Calculations on Au2Pt (#164) with DFT-r2SCAN yield an avg. Bader vol. (Pt) of 16.8 Å3 and an avg. Bader vol. (Au) of 16.6 Å3. Calculations on In2Pb2S5 (#63) with DFT-r2SCAN yield a D_calc of 6.17 g cm⁻³ and a crystal binding energy relative to isolated atoms of 3.47 eV/atom. With r2SCAN+rVV10, we obtain for CsGaS2-mC16 (C2/c) (at 300 K) a median group speed of heat-carrying modes in the direction of best heat conduction of 3.2 km s⁻¹ and a median relaxation time τ of the heat carriers in the direction of maximum thermal conductivity of 3.0 ps. Calculations on PbZrSrO5 (#2) with SevenNet-0 (machine-learned potential) yield an average volume per atom of 16.0 Å³/atom. Calculations on Na4AgVCl8 (Cmmm) with r2SCAN+U+rVV10 yield a maximum local spin magnetic moment μ_spin within a sphere of 1.80 Bohr magnetons. Calculations on Th3Zr2Sb2S (P4/mmm) with DFT-r2SCAN yield a shear modulus of elasticity of 21 GPa and an elastic modulus (E) of 59 GPa. Calculations on a Zn antisite on the Au site in Au2ZnF8 (#14) with r2SCAN with HSE06 band edges (remark: further charges may be stable) yield a spectral width of the emission at room temperature (e⁻ capture, initial q = 0) of 0.48 eV. With r2SCAN+rVV10, we obtain for amorphous In71Sn18Al11 oxide (remark: a learned potential made the glass) a harmonic lattice specific heat C_V at 100 K of 0.166 kJ/(kg K), a harmonic lattice specific heat C_V at 150 K of 0.244 kJ/(kg K), a harmonic lattice specific heat C_V at 200 K of 0.304 kJ/(kg K), a harmonic lattice specific heat C_V at 250 K of 0.348 kJ/(kg K), a harmonic lattice specific heat C_V at room temperature of 0.380 kJ/(kg K) and a harmonic lattice specific heat C_V at 400 K of 0.421 kJ/(kg K).